Calculations on Te substituting for Se (site 1 of 4) in Sn3GeSe4 [Pm] (1 in 16) with optB86b-vdW yield a theoretical width of the largest electronic gap close to E_F of 0.602 eV and a theoretical HOMO-LUMO energy gap ΔE_HL of 0.602 eV.

With HSE, we obtain for Ag substituting for Y in rock-salt YN [Fm-3m] (1 in 16) (remark: doubtful) a theoretical width of the largest electronic gap close to E_F of 0.945 eV, a net magnetic moment of the simulation cell (spin only) of 0.250 μB and a largest on-site spin moment of 0.020 μB. When undoped YN (Fm-3m) is measured, the band gap is 1.5 eV.